DFT results

[r2SCAN+rVV10] fcc palladium(111) on hexagonal ruthenium(0001): interface separation energy = 4.94 J/m^2, minimum distance across the interface d_min = 2.71 angstrom, Φ(Pd) − Φ(Ru) = 0.249 eV
[r2SCAN+rVV10] monoclinic tantalum diantimonide (20-1) on hexagonal titanium(10-11), coincidence cell 2: interface separation energy = 3.07 J/m^2, minimum distance across the interface d_min = 2.64 angstrom, Φ(TaSb2) − Φ(Ti) = 0.858 eV